At the r²SCAN level, Cd5HgO6 in C2/m shows a cell volume of 318.1 Å³ and a number of atoms in the cell of 24. According to r²SCAN, Pt2HfIn in P6_3/mmc has a cell volume (Z = 2) of 148.1 Å³. At the PET-OMATPES (a learned potential that was trained on r2SCAN), at its own relaxed structure and not DFT's level, Na2O2 in P-62m shows a volume of the conventional unit cell of 144.4 Å³ and a number of atoms in the cell of 12. According to r2SCAN+rVV10, GdHI2 in P6_3/mmc has a cell volume V (Z = 2) of 216.2 Å³. At the GGA-PBEsol level, Ti2Fe in I4/mmm shows a unit-cell volume of 81.95 Å³ and a number of formula units Z of 2. At the WC level, Au3InSb in P-6m2 shows a volume of the unit cell of 109.5 Å³, a number of atoms in the cell of 5 and a volume per atom of 21.90 Å³. At the GGA-PBEsol level, Ru2RhAl3 in P4/mmm shows a unit cell volume (6 atoms) of 78.93 Å³. According to SOGGA, ZrTiSi2Te2 in P4mm has a cell volume of 114.5 Å³ and a number of formula units Z of 1. At the GGA-PBEsol level, Sr2LaRh in R3m shows a cell volume (hexagonal axes, Z = 3) of 457.5 Å³. According to r²SCAN, Al7C in R-3 has a unit cell volume (hexagonal axes) of 2136 Å³, a number of formula units Z of 18 and a volume per atom of 14.83 Å³. At the r2SCAN+U level, CuO2 in Pnnm shows a volume of the conventional unit cell of 59.16 Å³ and a number of atoms in the cell of 6. At the GGA-PBE level, Bi2RuFeO6 in R3 shows a volume of the conventional unit cell (hexagonal axes, Z = 3) of 384.9 Å³ and a volume per atom of 12.83 Å³.